DFT results

formula; space group; method; result
AlGaFe2; P4/mmm; r²SCAN; "energy above hull 9 meV/atom; cohesive energy 4.12 eV/atom; states at Fermi level 0.19 per eV per atom; unenhanced Sommerfeld coefficient 1.76 mJ/(mol K²); density 6.75 g/cm³"
Al3AuY3; C2/m; r²SCAN; "energy above hull 26 meV/atom; cohesive energy 4.43 eV/atom; states at Fermi level 0.62 per eV per atom; unenhanced Sommerfeld coefficient 10.29 mJ/(mol K²); density 5.51 g/cm³; formation energy with spin-orbit coupling -0.650 eV/atom"
Zn2Pd5ScCa2; P4/mbm; r²SCAN; "energy above hull 64 meV/atom; cohesive energy 3.87 eV/atom; states at Fermi level 0.36 per eV per atom; unenhanced Sommerfeld coefficient 8.4 mJ/(mol K²); density 7.28 g/cm³"
VPdSe4; C2/m; r²SCAN+rVV10; "energy above hull 52 meV/atom; cohesive energy 3.90 eV/atom; states at Fermi level 0.36 per eV per atom; unenhanced Sommerfeld coefficient 5.10 mJ/(mol K²); density 6.38 g/cm³"
Th4BiTe3; P4/mmm; r²SCAN+rVV10; "energy above hull 9 meV/atom; cohesive energy 5.57 eV/atom; states at Fermi level 0.53 per eV per atom; unenhanced Sommerfeld coefficient 10.00 mJ/(mol K²); density 10.94 g/cm³; formation energy with spin-orbit coupling -1.123 eV/atom"
Ga3Mo2Sc4C3; C2/c; r²SCAN; "energy above hull 0.0 meV/atom; cohesive energy 5.54 eV/atom; states at Fermi level 0.38 per eV per atom; unenhanced Sommerfeld coefficient 10.7 mJ/(mol K²); density 5.61 g/cm³"
TaSr3O6; P21/c; r²SCAN; "energy above hull 83 meV/atom; cohesive energy 6.03 eV/atom; states at Fermi level 0.35 per eV per atom; unenhanced Sommerfeld coefficient 8.3 mJ/(mol K²); density 5.88 g/cm³; formation energy with spin-orbit coupling -2.988 eV/atom"
Zn9Rh2Y3; Immm; r²SCAN; "energy above hull 32 meV/atom; cohesive energy 3.10 eV/atom; states at Fermi level 0.56 per eV per atom; unenhanced Sommerfeld coefficient 18.5 mJ/(mol K²); density 7.31 g/cm³"
Pt9CaBa2; R-3m; r²SCAN; "energy above hull 61 meV/atom; cohesive energy 5.47 eV/atom; states at Fermi level 0.61 per eV per atom; unenhanced Sommerfeld coefficient 17.4 mJ/(mol K²); density 14.5 g/cm³; formation energy with spin-orbit coupling -0.662 eV/atom"
AgPt2Ca8; Cm; r²SCAN; "energy above hull 63 meV/atom; cohesive energy 3.28 eV/atom; states at Fermi level 0.72 per eV per atom; unenhanced Sommerfeld coefficient 18.7 mJ/(mol K²); density 4.01 g/cm³; formation energy with spin-orbit coupling -0.455 eV/atom"
Ru2SmB2; Fddd; r²SCAN; "energy above hull 0.0 meV/atom; states at Fermi level 0.34 per eV per atom; unenhanced Sommerfeld coefficient 4.00 mJ/(mol K²); density 8.53 g/cm³"
LaYIn2; Fm-3m; r²SCAN; "energy above hull 28 meV/atom; cohesive energy 3.83 eV/atom; states at Fermi level 0.47 per eV per atom; unenhanced Sommerfeld coefficient 4.44 mJ/(mol K²); density 6.61 g/cm³"
Al5Ga3La2; P-4m2; r²SCAN; "energy above hull 44 meV/atom; cohesive energy 3.90 eV/atom; states at Fermi level 0.48 per eV per atom; unenhanced Sommerfeld coefficient 11.3 mJ/(mol K²); density 4.98 g/cm³"
GaIrNb; P-62m; r²SCAN; "energy above hull 0.0 meV/atom; cohesive energy 6.10 eV/atom; states at Fermi level 0.37 per eV per atom; unenhanced Sommerfeld coefficient 2.64 mJ/(mol K²); density 12.7 g/cm³; formation energy with spin-orbit coupling -0.630 eV/atom"
La8Ir4Au; R-3m; r²SCAN; "energy above hull 24 meV/atom; cohesive energy 5.61 eV/atom; states at Fermi level 0.86 per eV per atom; unenhanced Sommerfeld coefficient 26.4 mJ/(mol K²); density 7.92 g/cm³; formation energy with spin-orbit coupling -0.707 eV/atom"
Mo2Nb3Hf; P4/mmm; r²SCAN; "energy above hull 42 meV/atom; cohesive energy 6.21 eV/atom; states at Fermi level 1.07 per eV per atom; unenhanced Sommerfeld coefficient 15.12 mJ/(mol K²); density 10.13 g/cm³; formation energy with spin-orbit coupling -0.059 eV/atom"
Ni2MgSc; P4/mmm; r²SCAN; "energy above hull 74 meV/atom; cohesive energy 4.05 eV/atom; states at Fermi level 0.57 per eV per atom; unenhanced Sommerfeld coefficient 5.40 mJ/(mol K²); density 5.26 g/cm³"
HoSe2; P4/nmm; r²SCAN; "energy above hull 49 meV/atom; states at Fermi level 0.13 per eV per atom; unenhanced Sommerfeld coefficient 0.93 mJ/(mol K²); density 7.94 g/cm³"
Sr3Ga2Al4; P-6m2; r²SCAN; "energy above hull 20 meV/atom; cohesive energy 3.21 eV/atom; states at Fermi level 0.35 per eV per atom; unenhanced Sommerfeld coefficient 7.38 mJ/(mol K²); density 3.45 g/cm³"
BaSn4; I4/mmm; r²SCAN; "energy above hull 91 meV/atom; cohesive energy 3.34 eV/atom; states at Fermi level 0.43 per eV per atom; unenhanced Sommerfeld coefficient 5.05 mJ/(mol K²); density 6.24 g/cm³; formation energy with spin-orbit coupling -0.327 eV/atom"
Zn3IrY4; P4/mmm; r²SCAN; "energy above hull 33 meV/atom; cohesive energy 4.03 eV/atom; states at Fermi level 0.67 per eV per atom; unenhanced Sommerfeld coefficient 12.64 mJ/(mol K²); density 7.06 g/cm³; formation energy with spin-orbit coupling -0.516 eV/atom"
FeCrB; Pnma; r²SCAN; "energy above hull 125 meV/atom; cohesive energy 4.94 eV/atom; states at Fermi level 0.46 per eV per atom; unenhanced Sommerfeld coefficient 3.24 mJ/(mol K²); density 7.07 g/cm³"
V2EuO6; C2/m; r²SCAN; "energy above hull 23 meV/atom; cohesive energy 6.02 eV/atom; states at Fermi level 0.30 per eV per atom; unenhanced Sommerfeld coefficient 6.39 mJ/(mol K²); density 4.39 g/cm³"
Al7Y12As; I4/mcm; r²SCAN; "energy above hull 0.0 meV/atom; cohesive energy 4.41 eV/atom; states at Fermi level 0.44 per eV per atom; unenhanced Sommerfeld coefficient 20.8 mJ/(mol K²); density 4.23 g/cm³"